Cr impurity in Cu at T = 700 K
functional: DFT-r2SCAN
free energy change per solute atom on segregation from the bulk to grain boundaries: -0.308 eV
GB segregation energy at the energetically preferred site: -0.399 eV
volume change per dissolved impurity atom: 3.88 Å³

CaLuGaSi (Amm2), in the CaLaGaSi lattice
functional: DFT-r2SCAN
average DOS within approximately ±0.2 eV of the Fermi level: 0.583 states/eV per atom
unscreened plasma energy averaged over polarisation directions: 2.685 eV
direction-averaged ρλ: 23.86 10⁻¹⁶ Ω m²

Pu₂Pt₂Ga (P4/mbm)
functional: DFT-PBEsol
remark: not the ground state
formation energy per atom: -0.80 eV atom⁻¹

VRuFe4 (F-43m)
functional: DFT-r2SCAN
remark: doubtful
calculated electronic band gap: 0.00 eV